{"compound": "LiMg7", "space_group": "P-6m2", "method": "vdW-DF-C09", "unit-cell volume [Å³]": 176.5, "number of formula units Z": 1}
{"compound": "BeSnS2", "space_group": "Cm", "method": "PBE+D3(BJ)", "unit-cell volume (8 atoms) [Å³]": 157.4}